crystal; symmetry; theory; theoretical band gap [eV]
NaVWO6; Cm, No. 8; DFT-HSE06; 4.49